{"compound": "Ge5SiN8", "space_group": "I-4", "method": "MACE-MPA-0+D3(BJ) (machine-learned potential)", "unit cell volume [Å³]": 314.1, "number of formula units Z": 2, "volume per atom [Å³]": 11.22}
{"compound": "FeTiSb", "space_group": "P6_3mc, no. 186", "method": "SCAN+rVV10", "remark": "doubtful", "unit cell volume (6 atoms) [Å³]": 100.1}
{"compound": "AlGa2NP2", "space_group": "I-4m2, no. 119", "method": "r2SCAN", "unit cell volume [Å³]": 204.4, "number of formula units Z": 2}
{"compound": "Bi2Y3LaAsTe", "space_group": "C2/m, no. 12", "method": "r2SCAN", "volume of the unit cell (Z = 4) [Å³]": 977.7}
{"compound": "RhAlCu2O4", "space_group": "P-3m1, no. 164", "method": "r2SCAN+U", "unit cell volume (Z = 1) [Å³]": 86.56}
{"compound": "VNbN2", "space_group": "P4/mmm, no. 123", "method": "PBEsol", "volume of the unit cell [Å³]": 38.47, "number of formula units Z": 1, "volume per atom [Å³]": 9.618}
{"compound": "B2 RuGa", "space_group": "Pm-3m", "method": "RPBE", "conventional cell volume (Z = 1) [Å³]": 28.32, "volume per atom [Å³]": 14.16}
{"compound": "CdIn2GeN4", "space_group": "I-42m", "method": "r2SCAN", "cell volume V (16 atoms) [Å³]": 229.0}
{"compound": "GaIn2Sc2N5", "space_group": "Cm, no. 8", "method": "PBE", "unit-cell volume [Å³]": 239.0, "number of formula units Z": 2, "volume per atom [Å³]": 11.95}
{"compound": "LiSbSe2", "space_group": "Cm", "method": "r2SCAN", "cell volume V (Z = 2) [Å³]": 195.4}
{"compound": "Be4CoFe", "space_group": "F-43m, no. 216", "method": "r2SCAN", "unit cell volume [Å³]": 205.9, "number of atoms in the cell": 24}
{"compound": "V8N", "space_group": "P4_2/mnm, no. 136", "method": "PBEsol", "unit cell volume [Å³]": 218.2, "number of formula units Z": 2, "volume per atom [Å³]": 12.12}
{"compound": "La3ZnGaGe4", "space_group": "Cm", "method": "r2SCAN", "cell volume V [Å³]": 420.8, "number of formula units Z": 2}
{"compound": "MgHgSn2As4", "space_group": "I-4", "method": "r2SCAN+rVV10", "conventional cell volume [Å³]": 442.9, "number of atoms in the cell": 16}
{"compound": "V2Hf5O13", "space_group": "Cm, no. 8", "method": "PBE", "unit cell volume (Z = 2) [Å³]": 548.4, "volume per atom [Å³]": 13.71}
{"compound": "Y2ZrIr3", "space_group": "P63/mmc", "method": "PBEsol", "volume of the conventional unit cell [Å³]": 227.2, "number of atoms in the cell": 12}
{"compound": "Bi6S2Te7", "space_group": "C2/m, no. 12", "method": "rev-vdW-DF2", "volume of the conventional unit cell (Z = 2) [Å³]": 992.4}
{"compound": "TiLi2NaCl6", "space_group": "P1, no. 1", "method": "r2SCAN+U", "cell volume (10 atoms) [Å³]": 212.7}
{"compound": "GaZnY", "space_group": "P6_3mc, no. 186", "method": "r2SCAN", "unit cell volume (6 atoms) [Å³]": 119.7}
{"compound": "TiCu3O4", "space_group": "P2_1/c, no. 14", "method": "r2SCAN+U", "volume of the unit cell [Å³]": 182.4, "number of atoms in the cell": 16}
{"compound": "B2 AlNi", "method": "PBEsol", "unit cell volume [Å³]": 23.43, "number of formula units Z": 1}
{"compound": "NiPtSi4", "space_group": "R-3m, no. 166", "method": "PBEsol", "cell volume (hexagonal axes) [Å³]": 262.4, "number of atoms in the cell": 18}
{"compound": "HfN", "space_group": "P6_3/mmc, no. 194", "method": "PET-MAD-S 1.6 (machine-learned potential)", "unit cell volume (4 atoms) [Å³]": 47.97}
{"compound": "CdSnTeSe", "space_group": "P4/mmm, no. 123", "method": "PBEsol", "unit-cell volume [Å³]": 106.9, "number of formula units Z": 1}